{"formula": "Y3SeS2", "sg": "P-3m1", "xc": "r2SCAN", "field gradient Vzz (Se) [×10²¹ V/m²]": 2.07, "field gradient's asymmetry (Se)": 0.00, "field gradient Vzz (S) [×10²¹ V/m²]": -0.32, "field gradient's asymmetry (S)": 0.00, "quadrupole coupling size (S) [MHz]": 0.538, "highest NQR line (S) [MHz]": 0.269}
{"formula": "MgH4C4O6", "sg": "C2/c", "xc": "r2SCAN", "field gradient Vzz (Mg) [×10²¹ V/m²]": -0.34, "field gradient's asymmetry (Mg)": 0.36, "quadrupole coupling size (Mg) [MHz]": 1.61, "highest NQR line (Mg) [MHz]": 0.472}
{"formula": "Mn3RhPt12", "sg": "P4/mmm", "xc": "r2SCAN", "field gradient Vzz (Rh) [×10²¹ V/m²]": 1.54, "field gradient's asymmetry (Rh)": 0.00}
{"formula": "Na4Tl3CoO8", "sg": "R-3m", "xc": "r2SCAN", "field gradient Vzz (Tl) [×10²¹ V/m²]": 17.0, "field gradient's asymmetry (Tl)": 0.39, "field gradient Vzz (Co) [×10²¹ V/m²]": -0.72, "field gradient's asymmetry (Co)": 0.00, "quadrupole coupling size (Co) [MHz]": 7.36, "highest NQR line (Co) [MHz]": 1.58}
{"formula": "K3LiZn2H8", "sg": "P-3m1", "xc": "r2SCAN", "field gradient Vzz (Li) [×10²¹ V/m²]": -0.015, "field gradient's asymmetry (Li)": 0.00, "quadrupole coupling size (Li) [MHz]": 0.015, "highest NQR line (Li) [MHz]": 0.007, "field gradient Vzz (Zn) [×10²¹ V/m²]": -4.04, "field gradient's asymmetry (Zn)": 0.00}
{"formula": "Mg4Rh2PdAg", "sg": "R-3m", "xc": "r2SCAN", "field gradient Vzz (Ag) [×10²¹ V/m²]": 0.42, "field gradient's asymmetry (Ag)": 0.00}
{"formula": "Ta3Nb4Ru", "sg": "P4/mmm", "xc": "r2SCAN", "field gradient Vzz (Ru) [×10²¹ V/m²]": -7.01, "field gradient's asymmetry (Ru)": 0.00, "quadrupole coupling size (Ru) [MHz]": 78.0, "highest NQR line (Ru) [MHz]": 23.4}
{"formula": "BaS4O13", "sg": "C2/c", "xc": "r2SCAN", "field gradient Vzz (Ba) [×10²¹ V/m²]": 4.60, "field gradient's asymmetry (Ba)": 0.13, "quadrupole coupling size (Ba) [MHz]": 26.2, "highest NQR line (Ba) [MHz]": 13.2}
{"formula": "FrYCdS3", "sg": "Cmcm", "xc": "r2SCAN+rVV10", "field gradient Vzz (Fr) [×10²¹ V/m²]": 17.4, "field gradient's asymmetry (Fr)": 0.14, "field gradient Vzz (Y) [×10²¹ V/m²]": 4.15, "field gradient's asymmetry (Y)": 0.72, "field gradient Vzz (Cd) [×10²¹ V/m²]": -8.93, "field gradient's asymmetry (Cd)": 0.15}
{"formula": "Fr5HBr4", "sg": "I4/mmm", "xc": "r2SCAN+rVV10", "field gradient Vzz (H) [×10²¹ V/m²]": 0.03, "field gradient's asymmetry (H)": 0.00, "quadrupole coupling size (H) [MHz]": 0.0021, "highest NQR line (H) [MHz]": 0.0016}
{"formula": "SrSnSe2", "sg": "P4/mmm", "xc": "r2SCAN+rVV10", "field gradient Vzz (Sr) [×10²¹ V/m²]": 0.35, "field gradient's asymmetry (Sr)": 0.00, "quadrupole coupling size (Sr) [MHz]": 2.54, "highest NQR line (Sr) [MHz]": 0.424, "field gradient Vzz (Sn) [×10²¹ V/m²]": -0.14, "field gradient's asymmetry (Sn)": 0.00}
{"formula": "Cs2BH4", "sg": "P21/m", "xc": "r2SCAN+rVV10", "field gradient Vzz (B) [×10²¹ V/m²]": 0.01}
{"formula": "MgAgZn", "sg": "Imma", "xc": "r2SCAN", "field gradient Vzz (Zn) [×10²¹ V/m²]": -4.43, "field gradient's asymmetry (Zn)": 0.02, "quadrupole coupling size (Zn) [MHz]": 13.1, "highest NQR line (Zn) [MHz]": 3.92}
{"formula": "LaRuAsO", "sg": "P4/nmm", "xc": "r2SCAN", "field gradient Vzz (La) [×10²¹ V/m²]": 3.22, "field gradient's asymmetry (La)": 0.00, "quadrupole coupling size (La) [MHz]": 16.0, "highest NQR line (La) [MHz]": 3.44, "field gradient Vzz (Ru) [×10²¹ V/m²]": 4.36, "field gradient's asymmetry (Ru)": 0.00}
{"formula": "EuCoTeO6", "sg": "P-31c", "xc": "r2SCAN+U", "field gradient Vzz (Co) [×10²¹ V/m²]": -0.61, "field gradient's asymmetry (Co)": 0.72, "quadrupole coupling size (Co) [MHz]": 6.18, "highest NQR line (Co) [MHz]": 1.25, "field gradient Vzz (Te) [×10²¹ V/m²]": 4.08, "field gradient's asymmetry (Te)": 0.22}
{"formula": "Sc3GaO", "sg": "P63/mmc", "xc": "r2SCAN", "field gradient Vzz (Sc) [×10²¹ V/m²]": -2.09, "field gradient's asymmetry (Sc)": 0.68, "quadrupole coupling size (Sc) [MHz]": 11.1, "highest NQR line (Sc) [MHz]": 2.27, "field gradient Vzz (Ga) [×10²¹ V/m²]": 0.84, "field gradient's asymmetry (Ga)": 0.00}
{"formula": "Sc2TiNi2", "sg": "P4/mbm", "xc": "r2SCAN", "field gradient Vzz (Sc) [×10²¹ V/m²]": -2.59, "field gradient's asymmetry (Sc)": 0.80, "quadrupole coupling size (Sc) [MHz]": 13.8, "highest NQR line (Sc) [MHz]": 2.75, "field gradient Vzz (Ti) [×10²¹ V/m²]": 3.20, "field gradient's asymmetry (Ti)": 0.00}
{"formula": "ScGaCr2O6", "sg": "R3", "xc": "r2SCAN+U", "field gradient Vzz (Sc) [×10²¹ V/m²]": 2.98, "field gradient's asymmetry (Sc)": 0.00, "quadrupole coupling size (Sc) [MHz]": 15.8, "highest NQR line (Sc) [MHz]": 3.39, "field gradient Vzz (Ga) [×10²¹ V/m²]": 2.94, "field gradient's asymmetry (Ga)": 0.00}
{"formula": "VPdPt2", "sg": "I4/mmm", "xc": "r2SCAN", "field gradient Vzz (Pd) [×10²¹ V/m²]": -7.78, "field gradient's asymmetry (Pd)": 0.02}
{"formula": "Ca3BiBr3", "sg": "Pm-3m", "xc": "r2SCAN+rVV10", "field gradient Vzz (Ca) [×10²¹ V/m²]": -4.33, "field gradient's asymmetry (Ca)": 0.00, "quadrupole coupling size (Ca) [MHz]": 4.27, "highest NQR line (Ca) [MHz]": 0.916, "field gradient Vzz (Bi) [×10²¹ V/m²]": 0.00, "field gradient Vzz (Br) [×10²¹ V/m²]": -12.5}
{"formula": "BaSnTeO6", "sg": "P-31c", "xc": "r2SCAN", "field gradient Vzz (Ba) [×10²¹ V/m²]": -10.6, "field gradient's asymmetry (Ba)": 0.00, "quadrupole coupling size (Ba) [MHz]": 60.6, "highest NQR line (Ba) [MHz]": 30.3, "field gradient Vzz (Sn) [×10²¹ V/m²]": 5.17, "field gradient's asymmetry (Sn)": 0.00}
{"formula": "Mn2Pd8Si", "sg": "Immm", "xc": "r2SCAN", "field gradient Vzz (Mn) [×10²¹ V/m²]": -0.79, "field gradient's asymmetry (Mn)": 0.31, "quadrupole coupling size (Mn) [MHz]": 6.34, "highest NQR line (Mn) [MHz]": 1.87, "field gradient Vzz (Si) [×10²¹ V/m²]": 4.15, "field gradient's asymmetry (Si)": 0.26}
{"formula": "Ba3Ga2Te6", "sg": "C2/c", "xc": "r2SCAN+rVV10", "field gradient Vzz (Ga) [×10²¹ V/m²]": -3.46, "field gradient's asymmetry (Ga)": 0.85, "quadrupole coupling size (Ga) [MHz]": 14.3, "highest NQR line (Ga) [MHz]": 7.96}
{"formula": "Cs2PaI6", "sg": "Fm-3m", "xc": "r2SCAN+rVV10", "field gradient Vzz (Cs) [×10²¹ V/m²]": 0.00, "field gradient Vzz (Pa) [×10²¹ V/m²]": 0.00, "field gradient Vzz (I) [×10²¹ V/m²]": 6.18, "field gradient's asymmetry (I)": 0.00, "quadrupole coupling size (I) [MHz]": 103, "highest NQR line (I) [MHz]": 30.9}